formula	symmetry	system	theory	formation energy with Fermi level in mid gap [eV]
Cd3O2S	Cc	Li_Cd, at (0.06, 0.4, 0.04) on Wyckoff site 4a, growth optimized to form this defect	r2SCAN with HSE06 band edges	1.81